First-principles data

[r²SCAN] tetragonal VW6Mo (space group P4/mmm): Mo quadrupolar coupling constant CQ (absolute value) = 0.273 MHz, highest Mo NQR frequency = 0.082 MHz
[r2SCAN+rVV10] InSbTe3 (space group P21/m): Sb quadrupolar coupling constant CQ (absolute value) = 34.8 MHz, highest Sb NQR frequency = 9.87 MHz
[r²SCAN] tetragonal SrRu2Zn2C (space group P4/mmm): Ru quadrupolar coupling constant CQ (absolute value) = 124 MHz, highest Ru NQR frequency = 36.9 MHz, zz component of the Zn electric-field-gradient tensor in its principal axis system = -5.57 ×10²¹ V/m², quadrupole asymmetry parameter for zinc = 0.00, Zn quadrupolar coupling constant CQ (absolute value) = 16.4 MHz, highest Zn NQR frequency = 4.93 MHz
[r²SCAN] orthorhombic Mg2CuGa (space group Cmcm): Cu quadrupolar coupling constant CQ (absolute value) = 21.4 MHz, highest Cu NQR frequency = 11.5 MHz, zz component of the Ga electric-field-gradient tensor in its principal axis system = -4.62 ×10²¹ V/m², quadrupole asymmetry parameter for gallium = 0.77, Ga quadrupolar coupling constant CQ (absolute value) = 19.1 MHz, highest Ga NQR frequency = 10.5 MHz
[r2SCAN+U+rVV10] triclinic BaCrSn2F8 (space group P-1): Cr quadrupolar coupling constant CQ (absolute value) = 11.6 MHz, highest Cr NQR frequency = 6.38 MHz, zz component of the Sn electric-field-gradient tensor in its principal axis system = -14.1 ×10²¹ V/m², quadrupole asymmetry parameter for tin = 0.40
[r²SCAN] monoclinic LaRuIn (space group C2/m): Ru quadrupolar coupling constant CQ (absolute value) = 121 MHz, highest Ru NQR frequency = 35.9 MHz, zz component of the In electric-field-gradient tensor in its principal axis system = 8.28 ×10²¹ V/m², quadrupole asymmetry parameter for indium = 0.32, In quadrupolar coupling constant CQ (absolute value) = 155 MHz, highest In NQR frequency = 25.5 MHz
[r²SCAN] monoclinic MnTa2Te4 (space group C2/m): Ta quadrupolar coupling constant CQ (absolute value) = 521 MHz, highest Ta NQR frequency = 110 MHz
[r²SCAN] CrSbSe (space group P213): Sb quadrupolar coupling constant CQ (absolute value) = 723 MHz, highest Sb NQR frequency = 217 MHz, zz component of the Se electric-field-gradient tensor in its principal axis system = 17.0 ×10²¹ V/m², quadrupole asymmetry parameter for selenium = 0.00